Calculations on Mn₂CuTe₆ (Pbca) with r2SCAN yield a total magnetic moment of 0.00 μB/formula unit. Calculations on Al₄Cr₃ (I4/mmm) with HSEsol (remark: other calculations of this phase find no net moment) yield a total spin moment of 1.96 μB/formula unit. Calculations on InPO4·H2O (P-1) with PBE yield a total magnetic moment per formula unit of 0.00 μB. With r²SCAN+U, we obtain for Ba8HfTi7O24 (I4mm) a total spin moment of 0.00 μB/formula unit. Calculations on GdCCl (C2/m) with r²SCAN+rVV10 yield a total spin moment of 0.00 μB/formula unit. With r2SCAN, we obtain for ZrTh₃O₈ (Pm-3m) a total magnetic moment of 0.00 μB per formula unit. With r2SCAN, we obtain for ThBa₃Se₇ (Imm2) a magnetic moment per formula unit of 0.00 μB. With r2SCAN, we obtain for Ni₄ScLa (F-43m) a magnetic moment of 0.00 μB/formula unit. With r²SCAN+rVV10, we obtain for beta-BiAgSe₂ a total magnetic moment per formula unit of 0.00 μB. Calculations on Sn₂TeSe (P2₁/c) with r²SCAN+rVV10 yield a net moment of 0.00 μB/formula unit. With r²SCAN+rVV10, we obtain for antiperovskite SnBa₃O (Pm-3m) a net moment of 0.00 μB/formula unit. With r²SCAN+rVV10, we obtain for La₆Ba₂O₁₁ (P-3m1) a total magnetic moment of 0.00 μB/formula unit. Calculations on SnSF2 (I-4) with r²SCAN+rVV10 yield a total spin moment of 0.00 μB per formula unit. With PBEsol, we obtain for Tb2O3 (P-3m1) (remark: other calculations of this phase find no net moment) a net magnetic moment of 12.0 μB/formula unit. With PBEsol, we obtain for GaMnIr₂ (P4/mmm) (remark: other calculations of this phase find no net moment) a magnetic moment of 4.14 μB per formula unit. Calculations on YS₂ (C2/m) with HSE06 yield a magnetic moment per formula unit of 0.00 μB. With MS2, we obtain for LuFe2B2C (I4/mmm) (remark: another spin order may be lower) a total spin moment per formula unit of 3.11 μB. With r2SCAN, we obtain for Pt₅La (P6/mmm) a magnetic moment per formula unit of 0.00 μB. Calculations on Pd₂Na₄TeSe₂S (Cm) with vdW-DF3-opt2 yield a total magnetic moment of 0.00 μB/formula unit. Calculations on SnAc₂O (Cmcm) with r2SCAN yield a magnetic moment of 0.00 μB per formula unit. With r2SCAN, we obtain for Nb₇Ag₂O₁₉ (C2) (remark: the magnetic order is undecided) a net magnetic moment of 0.00 μB/formula unit. With r²SCAN+U, we obtain for VCaF₆ (C2/m) a magnetic moment of 1.00 μB/formula unit. Calculations on ReMoSSe₃ (P3m1) with r²SCAN+rVV10 (remark: another spin order may be lower) yield a total magnetization of 0.88 μB per formula unit. Calculations on Co₃Zn₅Pt (Imm2) with PBEsol (remark: another spin order may be lower) yield a total magnetic moment of 2.76 μB per formula unit. With r2SCAN, we obtain for Rh₆MnCr (P4/mmm) (remark: other calculations of this phase find no net moment) a total spin moment of 4.73 μB/formula unit. Calculations on Ru2FeAl (Fm-3m) with r2SCAN (remark: not the ground state) yield a total magnetic moment of 3.22 μB/formula unit. With r2SCAN, we obtain for HgAu₂Th (Pmmn) a total spin moment per formula unit of 0.00 μB. Calculations on ZnNa₂SiO₄ (Pc) with r²SCAN+rVV10 yield a total magnetization of 0.00 μB per formula unit. With MS2, we obtain for CuPd₂Mn (Fm-3m) a net moment of 4.58 μB/formula unit. With PBEsol+SOC, we obtain for RhLu₂MgO₆ (R-3) (remark: another spin order may be lower) a net moment per formula unit of 0.70 μB. Calculations on PdGd (Cmcm) with r2SCAN yield a net moment of 7.43 μB/formula unit. With r2SCAN, we obtain for MnLiP (Pbam) a net moment m per formula unit of 0.00 Bohr magnetons.